Calculated properties

compound  system  functional  formation energy E_f of the defect with charge +1 for a Fermi level at the top of the valence band [eV]  formation energy E_f of the defect with charge 0 for a Fermi level at the top of the valence band [eV]  formation energy E_f of the defect with charge -1 for a Fermi level at the top of the valence band [eV]
marrite (AgPbAsS3)  H at an interstitial site (H_i), growth conditions giving the lowest defect formation energy  r2SCAN with HSE06 band edges  0.17  1.84  2.86